Au3In3Sb (space group R-3) / r2SCAN meta-GGA / absolute value of the nuclear quadrupole coupling constant of antimony 185 MHz / highest pure quadrupole resonance frequency of antimony 55.6 MHz
RbPbPaS4 (space group Imma) / r²SCAN+rVV10 / mean Bader charge on rubidium atoms 0.82 e / mean Bader charge on lead atoms 1.06 e / mean Bader charge on protactinium atoms 2.33 e / mean Bader charge on sulfur atoms -1.06 e
CdGaAsTe (space group R3m) / HSE06 hybrid DFT / volume 28.5 A^3/atom
P63/mmc Al5C3N(0001) on Cmce P(010) / r²SCAN+rVV10 / work of separation per unit area 0.502 J/m2 / shortest distance across the interface 2.68 Å / interface dipole potential step ΔV -0.186 eV
YTeO4F (space group C2/m) / r2SCAN meta-GGA / isochoric specific heat capacity (298 K) 0.456 J g⁻¹ K⁻¹
BaP3 (space group C2/m) / G0W0@r²SCAN (with r²SCAN's spin-orbit coupling added) / calculated G0W0+SOC direct band gap 1.53 eV / calculated offset of the smallest direct gap above the band gap in G0W0 with SOC 0.15 eV
Fr2KMn2F7 (space group I4/mmm) / r²SCAN+U / ΔE_hull 4 meV atom⁻¹ / mass density 5.54 g/cm^3 / formation energy per atom including spin-orbit coupling -2.979 eV per atom
C18H18S4 (space group P2_1/c) / r²SCAN+rVV10 / ΔE_hull 139 meV atom⁻¹ / atomization energy per atom 4.83 eV per atom / mass density 1.50 g/cm^3